Computed values

At the DFT-r2SCAN level, CaB5O7F3 (Cmc21) shows a Froehlich coupling parameter of the electron polaron of 2.70, a stabilisation energy of the electron polaron of 222 meV, an electron-polaron mass m_pol of 1.1 m₀, a hole polaron coupling constant (Froehlich alpha) of 6.49 and an effective LO phonon energy ħω_LO of 79 meV.
According to r²SCAN+rVV10, HoHg(110) [Pm3̄m] on top of GaGeTe(0001) [R3̄m] (remark: this method failed a lab check: work of separation) has a work of separation per unit area of 0.77 J m-2.
At the DFT-r2SCAN level, tetragonal LiCeTiO₄ (P4/nmm) (remark: the magnetic order is undecided) shows a magnetic moment of 0.13 Bohr magnetons per atom.
According to SevenNet-l3i5 (machine-learned potential), tetragonal BaMg₂LaNi (P4/mmm) has a lowest optical-branch frequency at the BZ center (negative for an imaginary mode) of -53.63 cm^-1.
At the DFT-r2SCAN level, hexagonal InMo₃Se₃ (P6₃/m) shows an absorption cross section per unit volume of a small sphere in water from 400 to 700 nm of 6.0 μm²/μm³ and an absorption cross section per unit volume of a small sphere in water from 700 to 1350 nm of 0.89 μm²/μm³.
At the DFT-r2SCAN level, tetragonal TcRh₆Sn (P4/mmm) shows a zz component of the Tc electric-field-gradient tensor in its principal axis system of 1.24 ×10²¹ V/m², an asymmetry parameter η of the Tc EFG tensor of 0.00, an unsigned quadrupole coupling constant (QCC) of Tc of 3.86 MHz, a highest-frequency Tc NQR line of 0.643 MHz, a zz component of the Sn electric-field-gradient tensor in its principal axis system of 2.66 ×10²¹ V/m² and an asymmetry parameter η of the Sn EFG tensor of 0.00.
At the DFT-r2SCAN level, tetragonal HfFeNiSi₂ (I4̄m2) (uniaxially strained by -0.8% along [001]) shows a lowest optical-branch frequency at the BZ center (negative for an imaginary mode) of 137.3 cm^-1.
According to PET-MAD-S 1.6 (machine-learned potential), HfZrNi4B4 (Cmmm) (remark: without LO-TO splitting) has a highest Γ-point phonon frequency of 545 cm^-1.